formula  symmetry  system  theory  result
AuNb₆Ta  Amm2  -  PET-MAD-S 1.6 (machine-learned potential)  formation enthalpy -0.06 eV atom⁻¹
Cr₂ScBi₃O₁₂  C2/c  -  r2SCAN meta-GGA  shortest Cr–O distance 1.60 angstrom; shortest Sc–O distance 2.07 angstrom; shortest Bi–O distance 2.13 angstrom
K2NiF4-type MgRb₂F₄(001) surface  I4/mmm  terminated by RbF over MgF₂  r2SCAN meta-GGA  Δz of surface F (positive away from the slab center) -0.01 angstrom; Δz of surface Rb (positive away from the slab center) 0.00 angstrom
In₅Hf₄Sc  P4/mmm  -  r2SCAN meta-GGA  V_zz(Sc) 1.17 ×10²¹ V/m²; electric field gradient asymmetry η at the scandium nucleus 0.00; modulus of the scandium nuclear quadrupole coupling e²Qq/h 6.20 MHz; highest zero-field quadrupole resonance frequency of the Sc nuclei 1.33 MHz